Calculated properties

According to r²SCAN, Co2RuGaC (P4/mmm) has an elastic constant (C11) of 398 GPa, an elastic constant (C12) of 151 GPa, an elastic constant (C13) of 110 GPa, an elastic constant (C33) of 503 GPa, an elastic constant (C44) of 98.3 GPa and an elastic constant (C66) of 99.0 GPa.

According to r²SCAN, Mg₉LaSr₂ (R-3m) has an elastic constant (C11) of 53.4 GPa, an elastic constant (C12) of 23.5 GPa, an elastic constant (C13) of 19.5 GPa, an elastic constant (C33) of 61.2 GPa, an elastic constant (C44) of 20.5 GPa and an elastic constant (C14) of 2.6 GPa.

According to r²SCAN, Al₄Ni₂ScCa (Amm2) has an elastic constant (C11) of 157 GPa, an elastic constant (C12) of 76.8 GPa, an elastic constant (C13) of 49.5 GPa, an elastic constant (C22) of 175 GPa, an elastic constant (C23) of 54.7 GPa and an elastic constant (C33) of 116 GPa.

According to r²SCAN, LaMg3In2 (C2/m) has an elastic constant (C46) of 0.7 GPa.

According to r2SCAN+rVV10, PaCs₃Te₄ (Cmmm) has an elastic constant (C44) of 8.5 GPa, an elastic constant (C55) of 17.5 GPa and an elastic constant (C66) of 10.3 GPa.

According to r²SCAN, VNa₅O₅ (Pbcm) has an elastic constant (C44) of 28.1 GPa, an elastic constant (C55) of 36.3 GPa and an elastic constant (C66) of 21.3 GPa.

At the r²SCAN level, CeCaN₂ (R-3m) shows an elastic constant (C11) of 260 GPa, an elastic constant (C12) of 95.7 GPa, an elastic constant (C13) of 68.5 GPa, an elastic constant (C33) of 214 GPa, an elastic constant (C44) of 61.5 GPa and an elastic constant (C14) of -14.8 GPa.

According to r²SCAN, Ag₄Mg₅Ge (P4/mmm) has an elastic constant (C11) of 82.0 GPa, an elastic constant (C12) of 63.6 GPa, an elastic constant (C13) of 59.8 GPa, an elastic constant (C33) of 83.8 GPa, an elastic constant (C44) of 46.8 GPa and an elastic constant (C66) of 45.8 GPa.

At the r²SCAN level, Rh₆Sc₅Y (Cmmm) shows an elastic constant (C44) of 52.0 GPa, an elastic constant (C55) of 52.6 GPa and an elastic constant (C66) of 59.6 GPa.

At the r²SCAN level, hcp indium (P6₃/mmc) shows an elastic constant (C11) of 45.3 GPa, an elastic constant (C12) of 41.3 GPa, an elastic constant (C13) of 35.2 GPa, an elastic constant (C33) of 51.6 GPa and an elastic constant (C44) of -0.2 GPa.

According to r2SCAN+rVV10 and r2SCAN, In₂Au₂Se₃S (C2) has an elastic constant (C11) of 37.4 GPa, an elastic constant (C12) of 29.1 GPa, an elastic constant (C13) of 16.3 GPa, an elastic constant (C22) of 51.5 GPa, an elastic constant (C23) of 27.0 GPa and an elastic constant (C33) of 57.7 GPa.

According to r2SCAN+rVV10, Bi₃ScSr₃ (C2/m) has an elastic constant (C11) of 59.9 GPa, an elastic constant (C12) of 14.3 GPa, an elastic constant (C13) of 23.3 GPa, an elastic constant (C22) of 47.1 GPa, an elastic constant (C23) of 24.0 GPa and an elastic constant (C33) of 52.6 GPa.